DFT results

La5AsS5 (#12)
functional: r2SCAN+rVV10
field gradient Vzz (As): -0.82 ×10²¹ V/m²
field gradient's asymmetry (As): 0.88
quadrupole coupling size (As): 6.14 MHz
highest NQR line (As): 3.44 MHz

Y3RhIr2Al2Sn (#38)
functional: r²SCAN
field gradient Vzz (Sn): -5.47 ×10²¹ V/m²
field gradient's asymmetry (Sn): 0.17

Zr4PtAu (P4/mcc)
functional: r²SCAN
field gradient Vzz (Zr): 7.09 ×10²¹ V/m²
field gradient's asymmetry (Zr): 0.42
quadrupole coupling size (Zr): 30.2 MHz
highest NQR line (Zr): 8.76 MHz

VAgAl (#129)
functional: r²SCAN
field gradient Vzz (V): 4.63 ×10²¹ V/m²
field gradient's asymmetry (V): 0.00
quadrupole coupling size (V): 5.83 MHz
highest NQR line (V): 1.25 MHz
field gradient Vzz (Ag): -4.41 ×10²¹ V/m²
field gradient's asymmetry (Ag): 0.00

AgMg2AlTe4 (#121)
functional: r2SCAN+rVV10
field gradient Vzz (Ag): 3.01 ×10²¹ V/m²
field gradient's asymmetry (Ag): 0.00
field gradient Vzz (Mg): -0.021 ×10²¹ V/m²
field gradient's asymmetry (Mg): 0.00
quadrupole coupling size (Mg): 0.099 MHz
highest NQR line (Mg): 0.030 MHz

PdPtCu4 (#63)
functional: r²SCAN
field gradient Vzz (Pd): 2.60 ×10²¹ V/m²
field gradient's asymmetry (Pd): 0.05
quadrupole coupling size (Pd): 41.5 MHz
highest NQR line (Pd): 12.4 MHz

RbHgGeSe3 (#12)
functional: r2SCAN+rVV10
field gradient Vzz (Rb): -2.03 ×10²¹ V/m²
field gradient's asymmetry (Rb): 0.39
quadrupole coupling size (Rb): 6.55 MHz
highest NQR line (Rb): 3.35 MHz
field gradient Vzz (Ge): -6.81 ×10²¹ V/m²
field gradient's asymmetry (Ge): 0.39

Ti6Ru5Ga (#71)
functional: r²SCAN
field gradient Vzz (Ga): 1.03 ×10²¹ V/m²
field gradient's asymmetry (Ga): 0.31
quadrupole coupling size (Ga): 4.25 MHz
highest NQR line (Ga): 2.16 MHz

RhSi2O(PO4)3 (P321)
functional: r²SCAN
field gradient Vzz (Rh): 0.187 ×10²¹ V/m²
field gradient's asymmetry (Rh): 0.00

CsSbSe2 (#14)
functional: r2SCAN+rVV10
field gradient Vzz (Cs): 4.35 ×10²¹ V/m²
field gradient's asymmetry (Cs): 0.12
quadrupole coupling size (Cs): 0.361 MHz
highest NQR line (Cs): 0.077 MHz
field gradient Vzz (Sb): -22.8 ×10²¹ V/m²
field gradient's asymmetry (Sb): 0.73

SrGdAgS3 (#12)
functional: r²SCAN
field gradient Vzz (Ag): -6.51 ×10²¹ V/m²
field gradient's asymmetry (Ag): 0.06
field gradient Vzz (Sr): 2.55 ×10²¹ V/m²
field gradient's asymmetry (Sr): 0.13
quadrupole coupling size (Sr): 18.8 MHz
highest NQR line (Sr): 3.13 MHz

NaSnP (#186)
functional: r2SCAN+rVV10
field gradient Vzz (Na): 0.00 ×10²¹ V/m²
field gradient Vzz (Sn): -17.3 ×10²¹ V/m²
field gradient's asymmetry (Sn): 0.00
field gradient Vzz (P): -2.39 ×10²¹ V/m²
field gradient's asymmetry (P): 0.00

HfNbTe4 (#164)
functional: r2SCAN+rVV10
field gradient Vzz (Hf): -12.0 ×10²¹ V/m²
field gradient's asymmetry (Hf): 0.00
quadrupole coupling size (Hf): 979 MHz
highest NQR line (Hf): 210 MHz
field gradient Vzz (Nb): -8.00 ×10²¹ V/m²
field gradient's asymmetry (Nb): 0.00

ScTiP (#129)
functional: r²SCAN
field gradient Vzz (Sc): -2.76 ×10²¹ V/m²
field gradient's asymmetry (Sc): 0.00
quadrupole coupling size (Sc): 14.7 MHz
highest NQR line (Sc): 3.14 MHz
field gradient Vzz (Ti): 0.96 ×10²¹ V/m²
field gradient's asymmetry (Ti): 0.00

garnet-type CGGG
functional: r²SCAN
field gradient Vzz (Ca): -2.35 ×10²¹ V/m²
field gradient's asymmetry (Ca): 0.11
quadrupole coupling size (Ca): 2.32 MHz
highest NQR line (Ca): 0.497 MHz
field gradient Vzz (Ga): 1.43 ×10²¹ V/m²
field gradient's asymmetry (Ga): 0.00

La2PtSi (#11)
functional: r²SCAN
field gradient Vzz (Si): -1.72 ×10²¹ V/m²
field gradient's asymmetry (Si): 0.91

CaAgScF6 (#102)
functional: r²SCAN
field gradient Vzz (Ag): -3.85 ×10²¹ V/m²
field gradient's asymmetry (Ag): 0.88
field gradient Vzz (Ca): 1.63 ×10²¹ V/m²
field gradient's asymmetry (Ca): 0.05
quadrupole coupling size (Ca): 1.61 MHz
highest NQR line (Ca): 0.345 MHz

RbAuGeS3 (#12)
functional: r2SCAN+rVV10
field gradient Vzz (Rb): 4.14 ×10²¹ V/m²
field gradient's asymmetry (Rb): 0.11
quadrupole coupling size (Rb): 13.4 MHz
highest NQR line (Rb): 6.70 MHz
field gradient Vzz (Ge): 7.00 ×10²¹ V/m²
field gradient's asymmetry (Ge): 0.98

HfTi2Pd4As4 (#6)
functional: r²SCAN
field gradient Vzz (Hf): -8.43 ×10²¹ V/m²
field gradient's asymmetry (Hf): 0.27
quadrupole coupling size (Hf): 687 MHz
highest NQR line (Hf): 146 MHz

ordered Hg0.5Cd0.5S (#62)
functional: r2SCAN+rVV10
field gradient Vzz (Cd): 10.9 ×10²¹ V/m²
field gradient's asymmetry (Cd): 0.29

Y3NiPt2Pb3 (#189)
functional: r²SCAN
field gradient Vzz (Pb): 9.68 ×10²¹ V/m²
field gradient's asymmetry (Pb): 0.88

Pd8AgGa2 (#12)
functional: r²SCAN
field gradient Vzz (Ag): -1.37 ×10²¹ V/m²
field gradient's asymmetry (Ag): 0.65
field gradient Vzz (Ga): -3.27 ×10²¹ V/m²
field gradient's asymmetry (Ga): 0.93
quadrupole coupling size (Ga): 13.5 MHz
highest NQR line (Ga): 7.66 MHz

Rb2SnI2Cl2 (#139)
functional: r2SCAN+rVV10
field gradient Vzz (Rb): -0.18 ×10²¹ V/m²
field gradient's asymmetry (Rb): 0.00
quadrupole coupling size (Rb): 0.580 MHz
highest NQR line (Rb): 0.290 MHz
field gradient Vzz (Sn): -4.76 ×10²¹ V/m²
field gradient's asymmetry (Sn): 0.00

BaBi2F8 (C2/m)
functional: r²SCAN
field gradient Vzz (Ba): 5.58 ×10²¹ V/m²
field gradient's asymmetry (Ba): 0.08
quadrupole coupling size (Ba): 31.8 MHz
highest NQR line (Ba): 15.9 MHz
field gradient Vzz (Bi): 6.76 ×10²¹ V/m²
field gradient's asymmetry (Bi): 0.15

Y2Pd4ZnAl3 (#115)
functional: r²SCAN
field gradient Vzz (Y): 3.21 ×10²¹ V/m²
field gradient's asymmetry (Y): 0.21
field gradient Vzz (Zn): -0.50 ×10²¹ V/m²
field gradient's asymmetry (Zn): 0.00
quadrupole coupling size (Zn): 1.46 MHz
highest NQR line (Zn): 0.438 MHz

Sr2AgGa (P4/mmm)
functional: r²SCAN
field gradient Vzz (Sr): -0.25 ×10²¹ V/m²
field gradient's asymmetry (Sr): 0.00
quadrupole coupling size (Sr): 1.85 MHz
highest NQR line (Sr): 0.309 MHz
field gradient Vzz (Ag): -2.76 ×10²¹ V/m²
field gradient's asymmetry (Ag): 0.00

TiAgAu4 (#47)
functional: r²SCAN
field gradient Vzz (Ti): -1.22 ×10²¹ V/m²
quadrupole coupling size (Ti): 7.28 MHz
highest NQR line (Ti): 1.56 MHz
field gradient Vzz (Ag): 1.50 ×10²¹ V/m²

Mg5TaIr6 (#71)
functional: r²SCAN
field gradient Vzz (Ta): 2.51 ×10²¹ V/m²
field gradient's asymmetry (Ta): 0.54
quadrupole coupling size (Ta): 193 MHz
highest NQR line (Ta): 40.0 MHz

HfPdGa2 (P4/mmm)
functional: r²SCAN
field gradient Vzz (Hf): 5.30 ×10²¹ V/m²
field gradient's asymmetry (Hf): 0.00
quadrupole coupling size (Hf): 432 MHz
highest NQR line (Hf): 92.5 MHz
field gradient Vzz (Pd): -0.42 ×10²¹ V/m²
field gradient's asymmetry (Pd): 0.00

Fe2OCl2 (#70)
functional: r2SCAN+U
field gradient Vzz (Cl): -11.1 ×10²¹ V/m²
field gradient's asymmetry (Cl): 0.43
quadrupole coupling size (Cl): 21.9 MHz
highest NQR line (Cl): 11.3 MHz

Y3Pd2In (#123)
functional: r²SCAN
field gradient Vzz (Pd): 1.73 ×10²¹ V/m²
field gradient's asymmetry (Pd): 0.00
quadrupole coupling size (Pd): 27.6 MHz
highest NQR line (Pd): 8.27 MHz
field gradient Vzz (In): -9.63 ×10²¹ V/m²
field gradient's asymmetry (In): 0.00

Cr2TiO8 (#15)
functional: r2SCAN+rVV10
field gradient Vzz (Cr): 5.89 ×10²¹ V/m²
field gradient's asymmetry (Cr): 0.66
quadrupole coupling size (Cr): 21.4 MHz
highest NQR line (Cr): 11.4 MHz
field gradient Vzz (Ti): 1.79 ×10²¹ V/m²
field gradient's asymmetry (Ti): 0.98